Calculated properties

Q: What does r2SCAN meta-GGA give for InAg₇ (Fm3̄m)?
A: The phonon cutoff frequency is 165 cm⁻¹, the first moment of the normalized phonon density of states is 101 cm⁻¹, the θD (from mean phonon frequency) is 195 K, the largest phonon band gap is 0 cm⁻¹, the zero-point energy correction is 18.9 meV/atom and the specific heat at constant volume at 298 K is 0.224 kJ/(kg K).

Task: estimate the r2SCAN meta-GGA result for AgLaOS (P4bm).
Answer: phonon cutoff frequency 544 cm⁻¹, first moment of the normalized phonon density of states 195 cm⁻¹, θD (from mean phonon frequency) 375 K, largest phonon band gap 8 cm⁻¹, zero-point energy correction 36.4 meV/atom and specific heat at constant volume at 298 K 0.307 kJ/(kg K)

Task: estimate the r2SCAN meta-GGA result for TaGa₂SbO₈ (Cmmm).
Answer: phonon cutoff frequency 847 cm⁻¹, first moment of the normalized phonon density of states 389 cm⁻¹, θD (from mean phonon frequency) 746 K, largest phonon band gap 0 cm⁻¹, zero-point energy correction 72.4 meV/atom and specific heat at constant volume at 298 K 0.386 kJ/(kg K)

Task: estimate the r2SCAN+rVV10 result for rhombohedral P.
Answer: phonon cutoff frequency 446 cm⁻¹, first moment of the normalized phonon density of states 266 cm⁻¹, θD (from mean phonon frequency) 510 K, largest phonon band gap 23 cm⁻¹, zero-point energy correction 49.4 meV/atom and specific heat at constant volume at 298 K 0.696 kJ/(kg K)
Experimentally, P (red) has a Debye temperature of 800 K (298 K).

Q: What does r2SCAN+U give for K3Cu2NiF9 (P-3m1) (remark: has imaginary modes; may be too low, without LO-TO splitting)?
A: The phonon cutoff frequency is 512 cm⁻¹.

Task: estimate the r2SCAN+rVV10 result for SnHgAg₂Te₂S₂ (Fmm2) (remark: has imaginary modes; may be too low, without LO-TO splitting).
Answer: phonon cutoff frequency 313 cm⁻¹

Task: estimate the r2SCAN meta-GGA result for SnTiAgS₄ (Imma) (remark: has imaginary modes; may be too low, without LO-TO splitting).
Answer: phonon cutoff frequency 359 cm⁻¹

Task: estimate the r2SCAN+rVV10 result for BaTlAsS₄ (P2₁/m).
Answer: phonon cutoff frequency 446 cm⁻¹, zone-center wavenumber νLO of the highest longitudinal mode 445 cm⁻¹, first moment of the normalized phonon density of states 171 cm⁻¹, θD (from mean phonon frequency) 329 K, largest phonon band gap 119 cm⁻¹ and zero-point energy correction 31.9 meV/atom

Task: estimate the r2SCAN+rVV10 result for ZrSiTe (P4/nmm).
Answer: phonon cutoff frequency 340 cm⁻¹, first moment of the normalized phonon density of states 191 cm⁻¹, θD (from mean phonon frequency) 367 K, largest phonon band gap 9 cm⁻¹, zero-point energy correction 35.6 meV/atom and specific heat at constant volume at 298 K 0.280 kJ/(kg K)

Task: estimate the r2SCAN meta-GGA result for FeB-type YPt (Pnma).
Answer: phonon cutoff frequency 188 cm⁻¹, first moment of the normalized phonon density of states 112 cm⁻¹, θD (from mean phonon frequency) 214 K, largest phonon band gap 0 cm⁻¹, zero-point energy correction 20.8 meV/atom and specific heat at constant volume at 298 K 0.171 kJ/(kg K)

Q: What does r2SCAN meta-GGA give for Ta₇GdO₁₉ (P6̄c2)?
A: The phonon cutoff frequency is 992 cm⁻¹, the first moment of the normalized phonon density of states is 376 cm⁻¹, the θD (from mean phonon frequency) is 721 K, the largest phonon band gap is 33 cm⁻¹, the zero-point energy correction is 69.9 meV/atom and the specific heat at constant volume at 298 K is 0.291 kJ/(kg K).

Task: estimate the r2SCAN+rVV10 result for In₆Se₃S₂ (R3̄m).
Answer: phonon cutoff frequency 210 cm⁻¹, first moment of the normalized phonon density of states 108 cm⁻¹, θD (from mean phonon frequency) 208 K, largest phonon band gap 0 cm⁻¹, zero-point energy correction 20.1 meV/atom and specific heat at constant volume at 298 K 0.270 kJ/(kg K)

Q: What does r2SCAN+U give for Ti₂FeO₅ (C2/c)?
A: The phonon cutoff frequency is 858 cm⁻¹, the zone-center wavenumber νLO of the highest longitudinal mode is 848 cm⁻¹, the first moment of the normalized phonon density of states is 369 cm⁻¹, the θD (from mean phonon frequency) is 708 K, the largest phonon band gap is 0 cm⁻¹ and the zero-point energy correction is 68.6 meV/atom.

Task: estimate the r2SCAN meta-GGA result for rock salt AlN.
Answer: phonon cutoff frequency 905 cm⁻¹, zone-center wavenumber νLO of the highest longitudinal mode 905 cm⁻¹, first moment of the normalized phonon density of states 500 cm⁻¹, θD (from mean phonon frequency) 960 K, largest phonon band gap 0 cm⁻¹ and zero-point energy correction 93.0 meV/atom
Experimentally, AlN (hexagonal, P63mc) has a zone-centre LO phonon of 890 cm⁻¹ (single crystal, A1, infrared spectroscopy) and a Debye temperature of 950 K (from elastic constants, from polycrystalline elastic constants).

Task: estimate the r2SCAN meta-GGA result for Ca3SeS2 (P-3m1).
Answer: phonon cutoff frequency 333 cm⁻¹, zone-center wavenumber νLO of the highest longitudinal mode 333 cm⁻¹, first moment of the normalized phonon density of states 184 cm⁻¹, θD (from mean phonon frequency) 353 K, largest phonon band gap 0 cm⁻¹ and zero-point energy correction 34.2 meV/atom

Task: estimate the r2SCAN meta-GGA result for BaAs₂O₆ (P3̄1m).
Answer: phonon cutoff frequency 771 cm⁻¹, zone-center wavenumber νLO of the highest longitudinal mode 771 cm⁻¹, first moment of the normalized phonon density of states 412 cm⁻¹, θD (from mean phonon frequency) 790 K, largest phonon band gap 7 cm⁻¹ and zero-point energy correction 76.5 meV/atom